r2SCAN+rVV10 gives Sc5PTe5 (space group C2/m) an E_form of -1.5 eV atom⁻¹.
SevenNet-l3i5 (machine-learned potential) predicts that CsLiSO4 (space group F-43m) has an E_form of -1.9 eV atom⁻¹.
r2SCAN meta-GGA predicts that Sc6PTe3S2 (space group C2/m) has an E_form of -1.7 eV atom⁻¹.
HSE06 + spin-orbit coupling predicts that conduction electrons in CaSnSeS (space group Pmm2) has a maximum power factor per unit relaxation time (PF/τ) at 300 K of 3.2 ×10¹⁰ W/(m K² s), a maximum power factor per unit relaxation time (PF/τ) at 600 K of 14 ×10¹⁰ W/(m K² s) and a maximum power factor per unit relaxation time (PF/τ) at 900 K of 36 ×10¹⁰ W/(m K² s).
r2SCAN meta-GGA predicts that siliceous ferrierite (SiO2) (space group Immm) has an energy above the hull (EAH) of 19 meV per atom, a cohesive energy E_c of 6.45 eV atom⁻¹ and a ρ of 1.77 g/cm3. In the lab, SiO2 (amorphous, fused quartz) shows a density of 2200 kg/m³ (298 K). In the lab, SiO2 (phase not stated) shows a cohesive energy of 1864.9 kJ/mol (standard enthalpy of atomization).
r2SCAN meta-GGA gives NaBa3TaO6 (space group R-3c) a F_vib including zero-point energy at 50 K of 48 meV per atom, a F_vib including zero-point energy at 100 K of 45 meV per atom, a F_vib including zero-point energy at 200 K of 30 meV per atom, a F_vib including zero-point energy at 298 K of 7 meV per atom, a F_vib including zero-point energy at 600 K of -104 meV per atom and a F_vib including zero-point energy at 1000 K of -310 meV per atom.
r2SCAN meta-GGA predicts that SrTiIrO6 (space group P312) has a modulus of rigidity (G) of 44 GPa and a Young's modulus E of 115 GPa.
MACE-MPA-0 (machine-learned potential) gives TiNiCo4 (space group F-43m) a volume per atom of 12 Å³ per atom.